At the DFT (r2SCAN) level, orthorhombic Ca₃InH₂ (calcium indium hydride) (Cmcm, #63) shows a magnetisation of 0.079 T and a spin polarisation at Fermi level of -40 %.
At the DFT (r2SCAN) level, Am2PoO2 (I4/mmm) shows a magnetisation of 1.30 T and a spin polarisation at Fermi level of 100 %.